Calculated properties

Within r2SCAN, Ba3Mg8Zn [R3m] is found to have a calculated band gap of 0.00 eV. Within HSE06, CuGaCOCl4 [P-1] is found to have a calculated band gap of 5.11 eV. C18H16CuNa2O16 [P-1] was studied in HSE06, where its calculated band gap equals 3.63 eV. Ba2OF2 [Ibam] was studied in HSE06, where its calculated band gap equals 4.30 eV. Within DD-r²SCANH, BeZnS2 [P-4m2] (+3% uniaxial strain along [001]) is found to have a calculated band gap of 4.48 eV. Na3MoH8 [I-42m] was studied in HSE06, where its calculated band gap equals 2.98 eV. Ba2LaRuO6 [R-3] was studied in r2SCAN (remark: not the ground state), where its calculated band gap equals 1.01 eV. Within HSE06, C12H11Br2NO4 [P-1] is found to have a calculated band gap of 4.26 eV. Within BLYP, AgAuCu4 [C2/m] (2 + 2 superlattice) is found to have a calculated band gap of 0.00 eV. Within HSE06, ZrV(PO4)2 [C2/m] is found to have a calculated band gap of 2.39 eV. Within GW (G0W0@HSE06), Ag2HgGeTe2S2 [Fmm2] is found to have a calculated band gap of 0.68 eV. SrHfSi2O7 [P21/c] was studied in r2SCAN, where its calculated band gap equals 5.77 eV. Within MN12-SX, CsKO8Cl2 [R-3m] is found to have a calculated band gap of 7.63 eV. Cu2Ga2Se3Te [C2] ([100]–[010] shear strain: +3.6%) was studied in HSE06, where its calculated band gap equals 1.26 eV. Within BLYP, NaRuF6 [R-3] is found to have a calculated band gap of 1.12 eV. Within PBEsol, Pt7Ni [Fm-3m] is found to have a calculated band gap of 0.00 eV. La2RhNiB2N2 [P-4m2] was studied in r2SCAN, where its calculated band gap equals 0.00 eV. Within HSE06, a disordered solid solution of CdSn0.9Si0.1P2 [I-42d] is found to have a calculated band gap of 1.32 eV. KNbBr6 [C2/c] was studied in HSE06, where its calculated band gap equals 2.32 eV. Within HSE06, AgC3O4N [Pbca] is found to have a calculated band gap of 2.46 eV. Within r2SCAN, La2PtCu3Sn4 [P-4m2] is found to have a calculated band gap of 0.00 eV. Ge3Te4 [C2/m] was studied in HSE06, where its calculated band gap equals 0.00 eV. Nb12WO33 [C2] was studied in HSE06, where its calculated band gap equals 3.44 eV. Within r2SCAN, TiTaN2 [P-6m2] is found to have a calculated band gap of 0.00 eV.